Computed values

r2SCAN gives Y3LuAs2SbBi [Pm] a volume of 27.1 Å³/atom.
r²SCAN+rVV10 with HSE06 band edges predicts that hexagonal BeO(10-10)/tetragonal PbTiO3(210) has a valence offset (film less substrate) of -2.12 eV and a conduction offset (film less substrate) of 4.61 eV.
HSE06 gives AlBa [#139] a density of states within about 0.2 eV of the Fermi level of 0.761 states/eV per atom.
HSE06 predicts that an Al2GaBiO6(001) slab [#15] (top layer O, then O and Al, from the bulk band edges) has a surface electron affinity of 3.13 eV.